Calculated properties

[r2SCAN and r2SCAN+rVV10] tetragonal TlInTe2 (space group I4/mcm): static εr = 30.1
[r2SCAN+U and HSE06] spinel MgMn2O4 (space group I41/amd): static εr = 10.1
[r2SCAN] BiScO4 (space group Cmmm): static εr = 16.9
[r2SCAN] NaErSe2 (space group R-3m): static εr = 13.0